Computed values

Compound	Space group	Method	Calculated density [g/cc]	E_compound − E_competing phases [meV/atom]	Energy of cohesion [eV per atom]
CdAl2O4	Pnma	DFT-r2SCAN	5.82	49	5.48